a-Hf0.9Be0.1O1.9–4H-SiC interface by r²SCAN with hybrid band edges (remark: a learned potential made the glass; this method failed a lab check: barrier for electrons) -> CBM of Hf0.9Be0.1O1.9 relative to 4H-SiC 0.792 eV
hexagonal WC(10-11) deposited on cubic Ge(110), lattice match 3 by r²SCAN+rVV10 with HSE06 band edges (remark: this method failed a lab check: a barrier's change between two metals on one substrate) -> Ec − EF at the interface 0.676 eV, EF − Ev at the interface -0.00540 eV
H-terminated diamond(111) covered by V2AlC by r²SCAN with HSE06 band edges (remark: this method failed its lab check) -> Ec − EF at the interface 4.43 eV, EF − Ev at the interface 0.87 eV
Cmcm HfSi2(010) on F-43m CdS(100) by r²SCAN+rVV10 with HSE06 band edges (remark: this method failed a lab check: a barrier's change between two metals on one substrate) -> Ec − EF at the interface 0.85 eV, EF − Ev at the interface 1.26 eV
Nb(110) deposited on Zr-terminated orthorhombic perovskite-type CaZrO3(010) by r²SCAN+rVV10 with HSE06 band edges -> Ec − EF at the interface 1.56 eV
monolayer TiS3 on Co(0001) by r²SCAN+rVV10 with HSE06 band edges (remark: the sheet didn't stay whole; this method failed a lab check: a barrier's change between two contacts, against spectra) -> Ec − EF at the interface 0.143 eV, EF − Ev at the interface 0.972 eV
tetragonal Ni2B(101) deposited on trigonal HfSe2(0001) by r²SCAN+rVV10 with HSE06 band edges (remark: this method failed a lab check: a barrier's change between two metals on one substrate) -> Ec − EF at the interface 0.20 eV, EF − Ev at the interface 0.80 eV
R32 Ni3Se2(01-12) on R-3c Ba3W2O9(01-12) by r²SCAN+rVV10 with HSE06 band edges (remark: this method failed a lab check: a barrier's change between two metals on one substrate) -> Ec − EF at the interface 2.14 eV, EF − Ev at the interface 2.78 eV
Er on 3C-SiC(110) by r²SCAN with HSE06 band edges (remark: this method failed its lab check; 4f levels left out) -> Ec − EF at the interface 0.65 eV, EF − Ev at the interface 1.57 eV; vs measured: Er on SiC (6H): Schottky barrier for electrons 1.2 eV (single crystal, (0001) face, 298 K, n-type, Si-face, XPS)
cubic YP(100) deposited on hexagonal Ba4Ta2O9(10-10) by r²SCAN+rVV10 with HSE06 band edges (remark: this method failed a lab check: a barrier's change between two metals on one substrate) -> Ec − EF at the interface 3.08 eV, EF − Ev at the interface 2.52 eV
CuZn(110)/ML InSe by r²SCAN+rVV10 with HSE06 band edges (remark: this method failed a lab check: a barrier's change between two contacts, against spectra) -> Ec − EF at the interface 0.252 eV, EF − Ev at the interface 2.16 eV
orthorhombic Co2Si(100) deposited on orthorhombic K2S3(010), lattice match 2 by r²SCAN+rVV10 with HSE06 band edges (remark: this method failed a lab check: a barrier's change between two metals on one substrate) -> Ec − EF at the interface 0.679 eV, EF − Ev at the interface 1.69 eV
tetragonal Ta4N5(100) deposited on rhombohedral BaGeF6(11-20) by r²SCAN+rVV10 with HSE06 band edges (remark: this method failed a lab check: a barrier's change between two metals on one substrate) -> Ec − EF at the interface 2.13 eV, EF − Ev at the interface 6.42 eV
Bi(0001) deposited on BN(0001) (layered boron nitride type) by r²SCAN+rVV10 with HSE06 band edges -> Ec − EF at the interface 2.99 eV
Sc3Si5 on BeTe(001) by r²SCAN with HSE06 band edges (remark: this method failed a lab check: a barrier's change between two contacts on one III–V crystal; this method failed a lab check: a barrier's change between two nitrides or other such compounds on Si or Ge) -> Ec − EF at the interface 2.03 eV, EF − Ev at the interface 0.38 eV
Fm-3m ThGe(100) on R-3m CdCN2(01-12) by r²SCAN+rVV10 with HSE06 band edges (remark: this method failed a lab check: a barrier's change between two metals on one substrate) -> Ec − EF at the interface 1.82 eV, EF − Ev at the interface 1.78 eV